DFT results

Pd2PtTe6 (C2/m, No. 12) by r2SCAN+rVV10 → imaginary part of the interband dielectric function at 0.5 eV 19, imaginary part of the interband dielectric function at 0.75 eV 26, imaginary part of the interband dielectric function at 1 eV 23, imaginary part of the interband dielectric function at 1.25 eV 24, imaginary part of the interband dielectric function at 1.5 eV 25, imaginary part of the interband dielectric function at 2 eV 23
silicon monophosphide (P-3, No. 147), spin-restricted by r2SCAN+rVV10 → formation energy from the elements -0.11 eV atom⁻¹ [measured: SiP (Cmc21): formation enthalpy = -0.325 eV/atom]
SrIr4B4 (P4_2/n, No. 86) by DFT-r2SCAN → volume-normalized absorption cross section of a small nanosphere in water (400–700 nm) 12 μm²/μm³, volume-normalized absorption cross section of a small nanosphere in water (700–1350 nm) 4.7 μm²/μm³
CaNiRh2B (P4/mmm) by DFT-r2SCAN → average volume per atom 13.8 Å³ per atom
Al(001)/ZnO(10−10) (wurtzite type) stack by r2SCAN+rVV10 → equilibrium interface separation deq 1.92 Å
K3NpO4(O2) (P21/c) by DFT-r2SCAN → average self-force constant of K 45 N/m, average self-force constant of Np 842 N/m, average self-force constant of O 175 N/m
CdSe(10-10) (P6_3mc) with a CdS(10-10) (P6_3mc) overlayer by r2SCAN+rVV10 → ideal work of separation 0.93 J/m2, shortest film–substrate distance 2.55 Å, interface dipole Δ -0.12 eV
BaLa2Ir (R-3m, No. 166), (0001)-plane biaxial strain: -0.5% by DFT-PBEsol → average volume per atom 38.2 Å³ per atom